compound; symmetry; case; method; remark; result
Y2Se2S; Cmcm; electrons; r2SCAN+SOC; The undoped crystal's own electrons and holes change the coefficient by 10 μV/K or more up to 10¹⁸ per cm³ at 900 K, and the second set's often at heavier doping and lower temperature too. Those values hang on the gap, and on giving electrons and holes the same relaxation time. r2SCAN usually makes a gap too narrow. HSE06 gives these bands a gap of 1.27 eV; "maximum PF/τ at 300 K 3.2 ×10¹⁰ W/(m K² s); maximum PF/τ at 600 K 9.1 ×10¹⁰ W/(m K² s); maximum PF/τ at 900 K 17 ×10¹⁰ W/(m K² s)"
orthorhombic NbCu₃Se₂S₂; Cmm2, No. 35; holes in the valence band; HSE06+SOC; -; maximum S²σ/τ at 300 K for abs(S) ≥ 100 μV/K 11 ×10¹⁰ W/(m K² s)
orthorhombic PbBa₂; Pnma, No. 62; electron carriers; r2SCAN+SOC; The undoped crystal's own electrons and holes change the coefficient by 10 μV/K or more up to 10¹⁸ per cm³ at 300 K, up to 10¹⁹ at 600 K and up to 10²⁰ at 900 K, and the second set's often at heavier doping and lower temperature too. Those values hang on the gap, and on giving electrons and holes the same relaxation time. r2SCAN usually makes a gap too narrow; "maximum PF/τ at 300 K 4.4 ×10¹⁰ W/(m K² s); maximum PF/τ at 600 K 12 ×10¹⁰ W/(m K² s); maximum PF/τ at 900 K 20 ×10¹⁰ W/(m K² s)"
triclinic Nb₃Y₁₁O₂₄; P1, No. 1; holes in the valence band; HSE06+SOC; The holes are so heavy that they may hop rather than move in bands, which the calculation assumes; "maximum PF/τ at 300 K 6.3 ×10¹⁰ W/(m K² s); maximum PF/τ at 600 K 6.4 ×10¹⁰ W/(m K² s); maximum PF/τ at 900 K 6.2 ×10¹⁰ W/(m K² s)"
monoclinic ZnHg₂Se₃; Cc, No. 9; electron carriers; HSE06+SOC; -; "maximum PF/τ at 300 K 0.82 ×10¹⁰ W/(m K² s); maximum PF/τ at 600 K 2.3 ×10¹⁰ W/(m K² s); maximum PF/τ at 900 K 4.4 ×10¹⁰ W/(m K² s)"
KPt2S3; R-3m; electrons; r2SCAN+SOC; -; "maximum PF/τ at 300 K 11 ×10¹⁰ W/(m K² s); maximum PF/τ at 600 K 28 ×10¹⁰ W/(m K² s); maximum PF/τ at 900 K 41 ×10¹⁰ W/(m K² s)"
tetragonal AlLaGe; I4₁md, No. 109; holes in the valence band; r2SCAN+SOC; The undoped crystal's own electrons and holes change the coefficient by 10 μV/K or more up to 10²⁰ per cm³ at 300 K, up to 10²¹ at 600 K and up to 10²¹ at 900 K, and the second set's often at heavier doping and lower temperature too. Those values, of which some even have their sign reversed, hang on the overlap, and on giving electrons and holes the same relaxation time. r2SCAN can close a real gap. HSE06 gives these bands no gap; "maximum PF/τ at 300 K 24 ×10¹⁰ W/(m K² s); maximum PF/τ at 600 K 41 ×10¹⁰ W/(m K² s); maximum PF/τ at 900 K 35 ×10¹⁰ W/(m K² s)"
double perovskite WCa₃O₆; -; holes in the valence band; HSE06+SOC; The holes are so heavy that they may hop rather than move in bands, which the calculation assumes; "maximum PF/τ at 300 K 17 ×10¹⁰ W/(m K² s); maximum PF/τ at 600 K 19 ×10¹⁰ W/(m K² s); maximum PF/τ at 900 K 18 ×10¹⁰ W/(m K² s)"
monoclinic CuN₂H₆Br; C2/c, No. 15; holes in the valence band; HSE06+SOC; -; "maximum PF/τ at 300 K 11 ×10¹⁰ W/(m K² s); maximum PF/τ at 600 K 23 ×10¹⁰ W/(m K² s); maximum PF/τ at 900 K 33 ×10¹⁰ W/(m K² s)"
monoclinic LiVO3; C2/c; electrons; r2SCAN+SOC; The electrons are so heavy that they may hop rather than move in bands, which the calculation assumes; "maximum PF/τ at 300 K 8.5 ×10¹⁰ W/(m K² s); maximum PF/τ at 600 K 11 ×10¹⁰ W/(m K² s); maximum PF/τ at 900 K 13 ×10¹⁰ W/(m K² s)"
monoclinic InB₃O₆; C2, No. 5; holes in the valence band; r2SCAN+SOC; -; "maximum PF/τ at 300 K 6.7 ×10¹⁰ W/(m K² s); maximum PF/τ at 600 K 12 ×10¹⁰ W/(m K² s); maximum PF/τ at 900 K 14 ×10¹⁰ W/(m K² s)"
hexagonal Al₃BC; P6₃/mmc, No. 194; electron carriers; r2SCAN+SOC; The undoped crystal's own electrons and holes change the coefficient by 10 μV/K or more up to 10¹⁹ per cm³ at 900 K, and the second set's often at heavier doping and lower temperature too. Those values hang on the gap, and on giving electrons and holes the same relaxation time. r2SCAN usually makes a gap too narrow. HSE06 gives these bands a gap of 0.99 eV; "maximum PF/τ at 300 K 8.7 ×10¹⁰ W/(m K² s); maximum PF/τ at 600 K 30 ×10¹⁰ W/(m K² s); maximum PF/τ at 900 K 62 ×10¹⁰ W/(m K² s)"
tetragonal MoTiY₂O₈; I4̄, No. 82; electron carriers; HSE06+SOC; -; "maximum PF/τ at 300 K 10 ×10¹⁰ W/(m K² s); maximum PF/τ at 600 K 15 ×10¹⁰ W/(m K² s); maximum PF/τ at 900 K 16 ×10¹⁰ W/(m K² s)"
behierite (TaBO₄); -; holes in the valence band; HSE06+SOC; -; "maximum PF/τ at 300 K 9.6 ×10¹⁰ W/(m K² s); maximum PF/τ at 600 K 24 ×10¹⁰ W/(m K² s); maximum PF/τ at 900 K 43 ×10¹⁰ W/(m K² s)"
ScTiTaO6; P42nm; electrons; r2SCAN+SOC; -; "maximum PF/τ at 300 K 16 ×10¹⁰ W/(m K² s); maximum PF/τ at 600 K 28 ×10¹⁰ W/(m K² s); maximum PF/τ at 900 K 31 ×10¹⁰ W/(m K² s)"
tetragonal In₂GeSe; I4̄2d, No. 122; electron carriers; HSE06+SOC; -; "maximum PF/τ at 300 K 0.70 ×10¹⁰ W/(m K² s); maximum PF/τ at 600 K 2.0 ×10¹⁰ W/(m K² s); maximum PF/τ at 900 K 3.7 ×10¹⁰ W/(m K² s)"